PBEsol run on Hf4Fe3Rh (Pmmm, #47) (remark: other calculations of this phase find no net moment) finished: magnetic moment per formula unit = 0.77 μB
PBE run on Li3VGa2As3 (C2/c, #15) (remark: another spin order may be lower) finished: net magnetic moment = 2.7 μB per formula unit
r²SCAN+U run on ZnAlCrO4 (Imma) finished: total magnetic moment = 0.00 μB per formula unit
PBE run on AuCu3-type TmTl3 (remark: 4f moments left out) finished: magnetic moment per formula unit = 0.00 μB
PBEsol run on FePd4 (I4/m, #87) finished: total magnetic moment per formula unit = 4.44 μB
r²SCAN run on Fe10N9 (P-4m2, #115) finished: total spin moment = 0.00 μB per formula unit
LDA run on CaSiBr (P-3m1) finished: magnetic moment = 0.00 μB/formula unit
r²SCAN run on ZrMo7 (Im-3m, #229) finished: total magnetic moment = 0.00 μB per formula unit
optPBE-vdW run on CoCu3 (Cmmm, #65) (remark: another spin order may be lower) finished: total spin moment per formula unit = 1.24 μB
r²SCAN run on Sr3CaCu2 (Pm, #6) finished: net magnetic moment = 0.00 μB/formula unit
PBEsol run on Ni2CoSn (Cmcm, #63) finished: magnetic moment = 0.00 μB per formula unit
r²SCAN run on Pd7Ga (Fm-3m, #225) finished: magnetic moment per formula unit = 0.00 μB
r²SCAN run on CdCl2-type CoCl2 (R-3m) (remark: other calculations of this phase find no net moment) finished: magnetic moment = 3.0 μB per formula unit
r²SCAN+D4 run on SbTe5SI3 (P21/m) finished: magnetic moment = 0.00 μB per formula unit
r²SCAN run on Fe13Sn2 (P-1, #2) finished: total magnetic moment = 34.01 μB per formula unit
r²SCAN run on ZrB3 (R-3m, #166) finished: total magnetization per formula unit = 0.00 Bohr magnetons
r²SCAN+SOC run on AlB2-type chromium diboride (remark: other calculations of this phase find no net moment) finished: net magnetic moment = 2.02 μB/formula unit
r²SCAN run on ZrNbCo2H6 (Amm2) finished: total spin moment = 0.00 μB/formula unit
r²SCAN run on BaCu2Ga2 (I4/mmm, #139) finished: magnetic moment per formula unit = 0.00 μB
r²SCAN+U run on Zn2FeAlTi2(PO4)6 (R3) (remark: the magnetic order is undecided) finished: total magnetization per formula unit = 5.00 Bohr magnetons
r²SCAN+rVV10 run on Al7RuSi16O42(O2)3 (P1, #1) (remark: the magnetic order is undecided) finished: magnetic moment per formula unit = 3.00 μB
r²SCAN run on In4GaO6(PO4) (P-1, #2) finished: magnetic moment = 0.00 μB/formula unit
r²SCAN+rVV10 run on MgInAlS4 (Imma, #74) finished: total spin moment = 0.00 μB per formula unit
r²SCAN+rVV10 run on manganese thiochromite (MnCr2S4) (C2/m, #12) finished: total magnetic moment = 0.00 μB/formula unit